Simulation summary

DFT (PBEsol) gives tetragonal TiRhCu2 (P4/mmm) a cell volume V of 51.38 Å³ and a number of formula units Z of 1.
HSE06 hybrid DFT predicts that trigonal Pb3Ga4O6(AsO4)2 (P321) has a cell volume V (23 atoms) of 322.2 Å³ and a volume per atom of 14.01 Å³.
PET-OMAD-S (machine-learned potential) gives trigonal SnSi2Ge3 (P3m1) a cell volume V (12 atoms) of 281.6 Å³ and a volume per atom of 23.47 Å³.
r2SCAN meta-GGA gives rhombohedral thallium monoselenide (TlSe) (R-3m) a cell volume V (hexagonal axes) of 335.6 Å³ and a number of atoms in the cell of 12.
DFT (PBEsol) gives Li2PbF6 (P-31m) a cell volume V (9 atoms) of 102.9 Å³.
r2SCAN meta-GGA predicts that orthorhombic Dy4Ni3Ga (Pmm2) has a cell volume V (8 atoms) of 163.8 Å³ and a volume per atom of 20.48 Å³.
r2SCAN meta-GGA predicts that trigonal CoNiZn (P-3m1) has a cell volume V (Z = 2) of 69.12 Å³.
r2SCAN meta-GGA predicts that Na2PtPaO6 (R-3) has a cell volume V (hexagonal axes, Z = 3) of 389.7 Å³ and a volume per atom of 12.99 Å³.